Calculated properties

PBE gives In3AlN4 in Pm a conventional cell volume of 116.5 Å³ and a number of formula units Z of 1.
r2SCAN+rVV10 predicts that Pd5Sc4Na2 in I4/mmm, no. 139 has a conventional cell volume (22 atoms) of 431.0 Å³.
GFN1-xTB (tight binding) gives SiGe3 in P6_3mc, no. 186 a conventional cell volume of 189.7 Å³ and a number of formula units Z of 2.
HSE06 gives ReNi5 in Cmmm a conventional cell volume of 132.6 Å³, a number of atoms in the cell of 12 and a volume per atom of 11.05 Å³.
r²SCAN gives GaBi2O6 in P4_2/mnm, no. 136 a conventional cell volume of 232.7 Å³ and a number of formula units Z of 2.
HSE06 predicts that In3GaAsPSb2 in Cm has a conventional cell volume of 468.8 Å³, a number of formula units Z of 2 and a volume per atom of 29.30 Å³.
r2SCAN+rVV10 predicts that RbKPdS6 in C2/m has a conventional cell volume (Z = 4) of 878.0 Å³ and a volume per atom of 24.39 Å³.
PBE gives Co2Tm5As in Amm2, no. 38 a conventional cell volume (Z = 4) of 707.2 Å³.
r2SCAN+rVV10 predicts that RaPTe3 in P2_1/c, no. 14 has a conventional cell volume of 725.2 Å³, a number of atoms in the cell of 20 and a volume per atom of 36.26 Å³.
HSE06 predicts that V3PtN in Pm-3m has a conventional cell volume of 58.56 Å³, a number of atoms in the cell of 5 and a volume per atom of 11.71 Å³.
r2SCAN+rVV10 gives La3Sb2Te in Immm, no. 71 a conventional cell volume (Z = 2) of 414.1 Å³.
LDA predicts that Pt2S2SeTe in Cm, no. 8 has a conventional cell volume of 229.2 Å³, a number of formula units Z of 2 and a volume per atom of 19.10 Å³.
r²SCAN predicts that BiMg4RbAs2 in P4/mmm, no. 123 has a conventional cell volume (Z = 1) of 229.2 Å³.
r2SCAN+D3(BJ) gives CdMgS2 in R-3m, no. 166 a conventional cell volume (hexagonal axes) of 223.8 Å³, a number of formula units Z of 3 and a volume per atom of 18.65 Å³.
PET-OMat-S (machine-learned potential) gives Ag2InGe in Fm-3m a conventional cell volume of 322.6 Å³ and a number of formula units Z of 4.
PBE gives TaScH2 in Pmmm, no. 47 a conventional cell volume of 46.06 Å³, a number of atoms in the cell of 4 and a volume per atom of 11.52 Å³.
r²SCAN predicts that VPdS2 in P6_3/mmc, no. 194 has a conventional cell volume of 127.3 Å³ and a number of formula units Z of 2.
PBE predicts that ordered Ta0.5Nb0.5VNi in Amm2, no. 38 has a conventional cell volume (24 atoms) of 337.2 Å³ and a volume per atom of 14.05 Å³.
MACE-MPA-0 (machine-learned potential) predicts that Co3Fe2Ge in P-3m1, no. 164 has a conventional cell volume of 70.43 Å³, a number of formula units Z of 1 and a volume per atom of 11.74 Å³.
MACE-MPA-0 (machine-learned potential) predicts that Al4NP3 in Amm2, no. 38 has a conventional cell volume (Z = 2) of 284.7 Å³ and a volume per atom of 17.79 Å³.
LDA gives AuKS in Cmcm, no. 63 a conventional cell volume of 296.6 Å³ and a number of atoms in the cell of 12.
revPBE+D3 predicts that YCsTe3O8 in R-3, no. 148 has a conventional cell volume (hexagonal axes, 78 atoms) of 1360 Å³ and a volume per atom of 17.43 Å³.
PET-OMAD-S (machine-learned potential) gives Au2AgCu in Cmmm a conventional cell volume of 124.6 Å³, a number of atoms in the cell of 8 and a volume per atom of 15.57 Å³.
r2SCAN+rVV10 gives Bi3Ni3Ti2 in Imm2, no. 44 a conventional cell volume (16 atoms) of 317.4 Å³.